Compound & Symmetry & System & Theory & Phonon frequency below which 50% of the heat is carried [cm^-1] & Phonon frequency below which 90% of the heat is carried [cm^-1] \\
\hline
BaCu2SnSe4 & No. 40 & at 300 K & r²SCAN+rVV10 & 27 & 48 \\